Simulation summary

PBEsol run on Ag2In2S3Te in No. 5 finished: volume of the unit cell = 413.6 Å³, number of atoms in the cell = 16
PBEsol run on RbHg4P3 in No. 166 finished: volume of the unit cell (hexagonal axes) = 610.4 Å³, number of formula units Z = 3, volume per atom = 25.43 Å³
vdW-DF2 run on Pb4AsSbBr2 in No. 10 finished: cell volume (8 atoms) = 289.6 Å³
r2SCAN+rVV10 run on C16H14CaO8 in No. 15 finished: cell volume V = 1577 Å³, number of formula units Z = 4, volume per atom = 10.11 Å³
r²SCAN run on Sn2GeAs2 in No. 164 finished: volume of the unit cell = 287.8 Å³, number of formula units Z = 2
HISS run on ScSbSe in No. 139 finished: unit cell volume = 272.9 Å³, number of atoms in the cell = 12
PBEsol run on TiNb2PtCu6 in No. 99 finished: cell volume = 134.5 Å³, number of atoms in the cell = 10
PBEsol run on FeAl3Si2 in Pbcn finished: unit-cell volume = 340.1 Å³, number of atoms in the cell = 24
r²SCAN run on InRe3N6 in No. 144 finished: cell volume (Z = 3) = 354.3 Å³
PBEsol run on MgMoS4 in No. 13 finished: unit-cell volume = 238.2 Å³, number of atoms in the cell = 12
r²SCAN run on Zn4AsPN6 in No. 8 finished: unit cell volume = 263.0 Å³, number of formula units Z = 2
r²SCAN run on HgPbP14 in No. 62 finished: unit cell volume (Z = 4) = 1442 Å³
HSE06 run on K2Li4LuScSb4 in No. 12 finished: unit cell volume (Z = 2) = 634.0 Å³
MACE-MPA-0 (machine-learned potential) run on NaZr2N3 in No. 164 finished: unit cell volume (6 atoms) = 79.78 Å³
r2SCAN+rVV10 run on SrSiO3 in No. 57 finished: volume of the conventional unit cell = 250.6 Å³, number of atoms in the cell = 20
r²SCAN run on FeCo2Pt5 in No. 65 finished: conventional cell volume = 226.2 Å³, number of formula units Z = 2